Computed values

* AsS₂ (C2, #5): LDA (remark: doubtful: it relaxed to a cell whose proportions differ from the given one's by over 8%) volume of the conventional unit cell 481.0 Å³, number of formula units Z 8
* AgAuLa₂O₆ (Pm, #6): PBEsol unit cell volume 147.5 Å³, number of formula units Z 1
* PaPtSn (F4̄3m, #216): r2SCAN unit cell volume (12 atoms) 298.0 Å³
* Ba₂NbSi₂ (Ibam, #72): r2SCAN+rVV10 unit-cell volume 641.8 Å³, number of formula units Z 4
* Fe5Co2 (Fmmm): PBE cell volume 321.9 Å³, number of atoms in the cell 28, volume per atom 11.50 Å³
* NaPF6 (R-3): r2SCAN cell volume V (hexagonal axes) 302.6 Å³, number of atoms in the cell 24
* CGaSc₂Ti (P4/mmm, #123): BEEF-vdW unit cell volume 83.51 Å³, number of formula units Z 1
* CuSb₃Zr₂ (P4̄m2, #115): r2SCAN+rVV10 conventional cell volume 131.5 Å³, number of atoms in the cell 6